Compound; Space group; Functional; Result
GaGe2SbTe5; P3m1, #156; rev-vdW-DF2; "volume of the conventional unit cell 255.5 Å³; number of atoms in the cell 9; volume per atom 28.39 Å³"
Ca2SrZr2O7 (calcium strontium zirconium oxide); I4/mmm, #139; r2SCAN+D3(BJ); volume of the conventional unit cell (24 atoms) 340.7 Å³
MgZnAg4Si2S8; Amm2, #38; DFT (PBEsol); "volume of the conventional unit cell 660.2 Å³; number of atoms in the cell 32"
TaGa intermetallic; P4/mmm, #123; DFT (PBE); "volume of the conventional unit cell 33.29 Å³; number of atoms in the cell 2"
MgPd8; I4/mmm; DFT (PBEsol); "volume of the conventional unit cell (18 atoms) 263.8 Å³; volume per atom 14.66 Å³"
PdCd3; Pm-3m; DFT (PBEsol); "volume of the conventional unit cell 72.28 Å³; number of formula units Z 1; volume per atom 18.07 Å³"
BaCdOPo; P6_3mc, #186; r2SCAN+rVV10; "volume of the conventional unit cell 232.2 Å³; number of atoms in the cell 8"
FeRh2Pd; P4mm; PET-OMat-S (machine-learned potential); volume of the conventional unit cell (4 atoms) 55.98 Å³
Ga2AlSb3 (gallium aluminum antimonide); P3m1, #156; MACE-MPA-0 (machine-learned potential); volume of the conventional unit cell (6 atoms) 179.0 Å³
cesium antimony iodide (Cs3Sb2I9); P-3m1, #164; HSE06 hybrid DFT; "volume of the conventional unit cell 679.4 Å³; number of formula units Z 1"
InGaS3 (indium gallium sulfide); P6_1, #169; HSE06 hybrid DFT; "volume of the conventional unit cell 724.0 Å³; number of formula units Z 6"
In2SbAsSeTe5; Pm; PBE+D3(BJ); volume of the conventional unit cell (Z = 1) 286.8 Å³